DFT-r2SCAN run on AlB2-type yttrium diboride [P6/mmm] finished: DOS(E_F) = 0.28 per eV per atom
r²SCAN+U run on Sr2NiF7 [P21/c] finished: m_h* along a = 2.8 m_0, m*_h,b = 20 m_0